Calculated properties

crystal & symmetry & system & functional & remark & energy of the lowest plasmon for the best-conducting or the mean polarisation [eV] \\
\hline
Nd2Cu2Hg & P4/mbm & - & r2SCAN, for the best-conducting or the mean polarisation & above a zero of ε1 at 2.44 eV that is too damped to count & 12.30 \\
YZr2N3 & P-3m1 & - & r2SCAN, for the best-conducting or the mean polarisation & - & 2.62 \\
BiCa$_{2}$MnSe$_{4}$ & P4/mmm & wavelength: 633, thickness: 10 & r2SCAN+rVV10, for the best-conducting or the mean polarisation & - & 1.81 \\
Ca2RhCu3 & R-3m & - & r2SCAN, for the best-conducting or the mean polarisation & above a zero of ε1 at 0.57 eV that is too damped to count & 9.91 \\
Li5SiSb4 & C2/m & - & r2SCAN, for the best-conducting or the mean polarisation & - & 14.63 \\
ZrMo3N4 & Pm-3m & wavelength: 633, thickness: 10 & PBEsol, for the best-conducting or the mean polarisation & above a zero of ε1 at 4.24 eV that is too damped to count & 17.16 \\
Ga$_{3}$SnSr$_{2}$ & P6/mmm & - & r2SCAN, for the best-conducting or the mean polarisation & above a zero of ε1 at 0.99 eV that is too damped to count & 12.10 \\
Al$_{4}$LiPd$_{2}$ & R$\bar{3}$m & - & r2SCAN, for the best-conducting or the mean polarisation & - & 2.38 \\